Calculated properties

compound & space group & method & remark & result \\
\hline
tetragonal Mn$_{2}$Co$_{4}$SiGe & P4/mmm & PBEsol & - & unit cell volume 88.12 Å³; number of formula units Z 1 \\
MgCdGe2As4 & I-4 & r2SCAN+rVV10 & - & unit cell volume 394.4 Å³; number of formula units Z 2 \\
monoclinic RbScInSe$_{3}$ & C2/m & r²SCAN & - & unit cell volume (24 atoms) 828.2 Å³ \\
monoclinic MgZn$_{5}$S$_{2}$Te$_{4}$ & Cm & r²SCAN & - & unit cell volume (Z = 2) 622.7 Å³; volume per atom 25.95 Å³ \\
Fe2Co3Pt3 & Pmmm & r²SCAN & - & unit cell volume (Z = 1) 104.6 Å³ \\
tetragonal Ba$_{2}$IrPtN & P4/mmm & r2SCAN+rVV10 & - & unit cell volume 120.2 Å³; number of atoms in the cell 5 \\
monoclinic ordered Zr$_{0.5}$Ti$_{0.5}$O$_{2}$ & P2$_{1}$/m & MACE-MPA-0 (machine-learned potential) & - & unit cell volume 136.5 Å³; number of atoms in the cell 12; volume per atom 11.38 Å³ \\
KFeO2 & Pna21 & HSE06 & - & unit cell volume (Z = 4) 260.0 Å³ \\
rhombohedral AlSiS & R$\bar{3}$m & rev-vdW-DF2 & - & unit cell volume (hexagonal axes) 388.9 Å³; number of formula units Z 6 \\
trigonal ScCuSe$_{2}$ & P3m1 & r2SCAN+D3(BJ)-ATM & - & unit cell volume 82.48 Å³; number of formula units Z 1 \\
orthorhombic PdCd & Pmma & vdW-DF-C09 & doubtful & unit cell volume (Z = 2) 66.51 Å³ \\
monoclinic Sn$_{3}$GeC$_{4}$ & Cm & PBEsol & doubtful: it relaxed to a cell whose proportions differ from the given one's by over 8% & unit cell volume 333.4 Å³; number of formula units Z 2 \\
trigonal Zn$_{4}$Ge$_{4}$Te$_{3}$Se & P3m1 & PBEsol & - & unit cell volume 254.5 Å³; number of formula units Z 1 \\
hexagonal Ba$_{3}$Fe$_{2}$TeO$_{9}$ & P6$_{3}$mc & r2SCAN+U & - & unit cell volume (Z = 2) 412.8 Å³; volume per atom 13.76 Å³ \\
ZrGeO4 & Pmmm & MACE-MPA-0 (machine-learned potential) & - & unit cell volume (Z = 2) 140.0 Å³ \\
rhombohedral BiInTe$_{2}$ & R3m & r2SCAN+rVV10 & - & unit cell volume (hexagonal axes, 12 atoms) 410.2 Å³ \\
monoclinic Na$_{3}$NdTb$_{2}$S$_{6}$ & C2/m & r²SCAN & - & unit cell volume (24 atoms) 561.1 Å³; volume per atom 23.38 Å³ \\
wurtzite indium(III) phosphide & P6$_{3}$mc & PBE & - & unit cell volume (Z = 2) 105.7 Å³ \\
BaSr2CaS4 & Cmmm & PBEsol & - & unit cell volume 429.7 Å³; number of atoms in the cell 16; volume per atom 26.85 Å³ \\
orthorhombic silicon dioxide (SiO$_{2}$) & Ima2 & non-SCC DFTB (tight binding) & - & unit cell volume 402.5 Å³; number of atoms in the cell 24 \\
tetragonal YGa$_{2}$Al$_{2}$ & I4/mmm & r²SCAN & - & unit cell volume (Z = 2) 188.4 Å³ \\
MgGe2As2S2 & R-3m & r2SCAN+rVV10 & - & unit cell volume (hexagonal axes, Z = 3) 470.4 Å³ \\
BaBiS2F & P4/nmm & LDA & - & unit cell volume 237.0 Å³; number of atoms in the cell 10 \\
orthorhombic germanium(II) sulfide (GeS) & Cmc2$_{1}$ & rev-vdW-DF2 & - & unit cell volume 168.4 Å³; number of formula units Z 4 \\